Computed values

compound	symmetry	functional	Re εr at 633 nm wavelength	imaginary dielectric function ε2(633 nm)
trigonal SrAlSi2 (strontium aluminum silicide)	P-3m1	r²SCAN	13	11
tetragonal W-Pt-Cu compound W4Pt5Cu	P4/mmm	r²SCAN	-1.1	27
cubic ordered Hf0.5Ti0.5Mn	Fm-3m	r²SCAN	2.0	7.8
tetragonal BaPdN (barium palladium nitride)	P42/mmc	r²SCAN	2.7	3.5
cubic Sc-Mn-Pd-Pt compound ScMnPdPt	F-43m	r²SCAN	-4.5	8.1
tetragonal FeNi2ZnN (iron nickel zinc nitride)	P4/mmm	r²SCAN	1.4	13
tetragonal Sr2Rh3PdAs4 (strontium rhodium palladium arsenide)	P-4m2	r²SCAN	-4.1	8.6
tetragonal Nb-W-Ir compound NbWIr6	P4/mmm	r²SCAN	20	45
tetragonal Yb2AlSi2 (ytterbium aluminum silicide)	P4/mbm	r²SCAN	3.6	15
rhombohedral Ir-Cu compound Ir3Cu	R-3m	r²SCAN	-28	31
monoclinic Y5SiS5	C2/m	r²SCAN	5.3	5.8
orthorhombic YMgSi3 (yttrium magnesium silicide)	Cmcm	r²SCAN	-8.2	20